DFT results

According to r2SCAN meta-GGA, rhombohedral NpZn₃As₃ (R-3, no. 148) has a nearest neighbours (Zn–As) of 2.50 Å and a nearest neighbours (Np–As) of 2.98 Å.
According to HSE06 + spin-orbit coupling, electrons in pyrochlore Bi2Sn2O7 (Fd-3m) has a highest power factor over relaxation time (300 K) of 5.8 ×10¹⁰ W/(m K² s), a highest power factor over relaxation time (600 K) of 13 ×10¹⁰ W/(m K² s) and a highest power factor over relaxation time (900 K) of 21 ×10¹⁰ W/(m K² s).
At the r2SCAN meta-GGA level, tetragonal MgPd₂Au (I4/mmm, no. 139) shows a magnetic moment of 0.0 μB/atom.
At the r²SCAN with HSE06 band edges level, N on O's site in Mg2Mo3O8 (P63mc) (site 2b at 1/3 2/3 0.82, in the growth that favours it most) shows a formation energy with Fermi level at valence band top (charge +1) of 0.67 eV, a formation energy with Fermi level at valence band top (charge 0) of 1.44 eV and a formation energy with Fermi level at valence band top (charge -1) of 2.48 eV.
According to r2SCAN meta-GGA, Mg2Ga3Al3 (Pmmm) has a reflectance (450 nm) of 87 %, a reflectance (550 nm) of 86 %, a reflectance (633 nm) of 85 % and a reflectance (650 nm) of 85 %.
At the HSE06 hybrid DFT level, the (110) surface of Bi4Si3O12 (I-43d) (ending in half a plane of O over half a plane of Bi, half a plane of O, Si, 2 O, Bi, O, O, Si, O, O, Bi, 2 O, Si and 2 O, from the bulk band edges) shows a surface ionization energy of 7.2 eV.
According to r2SCAN meta-GGA, orthorhombic Zr₃Ni₅ (Cmcm, no. 63) has a resistivity times mean free path along worst axis of 24.2 ×10⁻¹⁶ Ω m².
At the r²SCAN+rVV10 level, triclinic C₁₄H₆Br₄F₄I₂N₆ (P-1, no. 2) shows an electrons per atom (filled shells, C 2p) of 2.3, a band centre from the valence band top (filled shells, C 2p) of -6.02 eV, an electrons per atom (filled shells, H 1s) of 0.5, a band centre from the valence band top (filled shells, H 1s) of -7.49 eV, an electrons per atom (filled shells, N 2p) of 3.7 and a band centre from the valence band top (filled shells, N 2p) of -5.11 eV.
At the rMS-RPBEl level, neutral antisite Cd on the Yb sublattice in cubic YbCu₄Cd (F-43m, no. 216) (24-atom supercell) (remark: doubtful) shows a density of states within about 0.4 eV of the Fermi level of 0.412 states/eV per atom.
According to r2SCAN meta-GGA, tetragonal Be₂GeSiN₄ (I-4, no. 82) (temp. 600 K) has a lattice thermal conductivity within one 100 nm grain (a) of 20 W/(m K), a lattice thermal conductivity within one 100 nm grain (b) of 20 W/(m K) and a lattice thermal conductivity within one 100 nm grain (c) of 21 W/(m K).
According to r2SCAN meta-GGA, orthorhombic HfAuZn₃ (Pnma, no. 62) has a permittivity at 633 nm (ε1) of -1.7 and a permittivity at 633 nm (ε2) of 25.
At the r2SCAN meta-GGA level, trigonal CsNO₂ (P3₁21, no. 152) shows a shear modulus of 7.7 GPa, a Young's modulus of 20.3 GPa, a Poisson ratio of 0.32, a density of 3.70 g/cm³, a hydrostatic bulk modulus of 18.4 GPa and a universal anisotropy index of 0.15. In experiments on CsNO2 (cubic, Pm-3m), the density is 3.5 g/cm³.
At the r²SCAN+rVV10 level, amorphous Ga-In-O (cation ratio Ga:In = 64:36) (remark: a learned potential made the glass; this method failed its lab check; its conductivities tend to be low) shows a Allen-Feldman thermal conductivity at 300 K of 0.814 W/(m K) and a thermal diffusivity at 300 K of 0.322 mm²/s.
At the SevenNet-0 (machine-learned potential) level, trigonal InGeAlTe₃ (P3m1, no. 156) shows a lowest optical phonon at the zone centre (negative if imaginary) of 36.83 cm⁻¹.
At the r2SCAN meta-GGA level, TaNb14Al (P4/mmm) shows a plasma frequency of 5.67 eV, a rms Fermi velocity of 4.32 ×10⁵ m/s, a resistivity times mean free path of 6.97 ×10⁻¹⁶ Ω m², a lowest plasma frequency of 5.64 eV, a highest plasma frequency of 5.73 eV and a resistivity times mean free path along best axis of 6.80 ×10⁻¹⁶ Ω m².
According to PET-OMat-S (machine-learned potential), TiCu2Al (P63/mmc) has a lowest optical phonon at the zone centre (negative if imaginary) of 106.5 cm⁻¹.
According to r²SCAN+U+rVV10, orthorhombic Co₂FeCl₆ (Ibam, no. 72) has a Neel temperature of 53 K, a mean field temperature of 87 K, a Curie Weiss temperature of -89 K, a magnon bandwidth of 15 meV, a fastest magnon speed of 4.8 km/s and a slowest magnon speed of 3.5 km/s.
At the PBE0 level, N on the O site adjacent to N on the O site in cubic Sc₂O₃ (remark: the host may rearrange around N_O–N_O(+4)) shows a transition level above valence band (+4/+3) of 1.17 eV.
At the r²SCAN+rVV10 level, cubic Yb₂ZnSe₄ (Fd-3m, no. 227) shows a states at the Fermi level per eV per atom of its element (Yb 5d) of 0.029, a states at the Fermi level per eV per atom of its element (Yb 4f) of 1.00, a states at the Fermi level per eV per atom of its element (Zn 3d) of 0.005 and a states at the Fermi level per eV per atom of its element (Se 4p) of 0.14.
According to HSE06 hybrid DFT, neutral antisite Al on the Zn sublattice in orthorhombic Cu₃ZnAl₂ (Imma, no. 74) (24-atom supercell) has a density of states within about 0.4 eV of the Fermi level of 0.153 states/eV per atom.
At the r2SCAN meta-GGA level, monoclinic SrTiGe₂O₇ (C2, no. 5) shows a highest polar longitudinal frequency of 894 cm-1.
According to r²SCAN+rVV10, Li2PbOsCl8 (P-1) has an energy above hull of 56 meV/atom, a cohesive energy of 3.42 eV/atom, a density of 4.03 g/cm³ and a formation energy with spin-orbit coupling of -1.283 eV/atom.
According to r²SCAN and r²SCAN+rVV10, trigonal C₆H₁₅BrN₃NaO₃ (P31c, no. 159) (remark: signs depend on the cell's orientation) has an ions' part of the Pockels coefficient (r51) of -0.30 pm/V, an ions' part of the Pockels coefficient (r11) of 0.01 pm/V, an ions' part of the Pockels coefficient (r33) of -0.52 pm/V and an ions' part of the Pockels coefficient (r13) of -0.18 pm/V.
At the r2SCAN meta-GGA level, tetragonal Th₂Zn (I4/mcm, no. 140) shows a states at the Fermi level per eV per atom of its element (Th 6d) of 0.83, a states at the Fermi level per eV per atom of its element (Th 5f) of 0.27 and a states at the Fermi level per eV per atom of its element (Zn 3d) of 0.014.
According to r2SCAN meta-GGA, orthorhombic Mg₅Pd₂Pt (Pbam, no. 55) has a volume of 17 Å³/atom.
According to r²SCAN+rVV10, the alpha-PbO2-type ZnF₂ (021) surface has a surface energy of 0.8 J/m2.
At the Boltzmann equation in r²SCAN+U level, MnAl2O4 (P4122) (remark: without scattering by spins) shows a ratio of the best direction's lattice thermal conductivity to the worst's at 300 K by the Boltzmann equation in r2SCAN+U of 1.10, a lattice thermal conductivity in r2SCAN+U at 300 K in the worst direction of 16.8 W/(m K) and a mean lattice thermal conductivity at 300 K by the Boltzmann equation in r2SCAN+U of 17.30 W/(m K).
According to SOGGA11-X, Rb2SnH5F (I4mm) has a computed band gap of 4.5 eV.
At the rev-vdW-DF2 level, monoclinic NbSn₂S₆ (C2/m, no. 12) (uniaxial [001] strain of -1.5%) shows a computed band gap of 0.0 eV.
At the r²SCAN+rVV10 with HSE06 band edges level, a N monovacancy in beta-ZrNBr (remark: further charges may be stable) shows a zero phonon line (electron capture at charge +2) of 1.52 eV, a relaxation energy (electron capture at charge +2) of 0.42 eV, a mean phonon energy (electron capture at charge +2) of 49 meV, a lower bound on the Huang Rhys factor (electron capture at charge +2) of 8.5, a classical barrier to nonradiative capture (electron capture at charge +2) of 0.73 eV and an emission peak if radiative (electron capture at charge +2) of 1.10 eV.
According to r²SCAN+rVV10 with HSE06 band edges, MoS2 on HfSe2 (remark: this method failed a lab check: barrier for holes) has a hole barrier from the lower sheet into the upper of 0.364 eV.
According to HSE06 hybrid DFT, Ca2Se7O16 (P1) has a computed least direct gap of 4.68 eV and a computed band gap with spin-orbit coupling of 4.65 eV.